[DFT-r2SCAN] Rh₅NiSc₂B₂ (space group #127): volume of the conventional unit cell (Z = 2) = 258.2 Å³, volume per atom = 12.91 Å³
[DFT (LDA)] WTi3N4 (space group P-3m1): volume of the conventional unit cell (8 atoms) = 75.71 Å³
[PET-OMat-S (machine-learned potential)] CuCoRuTi₃ (space group #139): unit-cell volume (Z = 4) = 340.2 Å³, volume per atom = 14.18 Å³
[DFT-PBEsol] B11 TiAg (space group P4/nmm): volume of the unit cell (4 atoms) = 65.67 Å³
[OFR2] Pt2Ge3 (space group Pnma): volume of the conventional unit cell = 347.0 Å³, number of atoms in the cell = 20
[DFT-r2SCAN] CrMn2Si (space group Fm-3m): unit-cell volume (Z = 4) = 170.7 Å³, volume per atom = 10.67 Å³
[DFT-r2SCAN] Rh₂HfLa (space group #123): unit cell volume (Z = 1) = 79.23 Å³
[PET-OMat-S (machine-learned potential)] Ga₆NP₂As₃ (space group #156): volume of the unit cell (Z = 1) = 248.9 Å³
[DFT-r2SCAN] SnFe₇ (space group #139): unit-cell volume = 204.3 Å³, number of atoms in the cell = 16
[r²SCAN+D3(BJ)] Sn2CS2 (space group I4/mmm): unit cell volume = 179.8 Å³, number of formula units Z = 2
[DFT-r2SCAN] Zn₃SrRb₂F₁₂ (space group #166): conventional cell volume (hexagonal axes, Z = 3) = 815.9 Å³, volume per atom = 15.11 Å³
[DFT-PBE] In4NP2As (space group R3m): unit cell volume (hexagonal axes) = 588.1 Å³, number of formula units Z = 3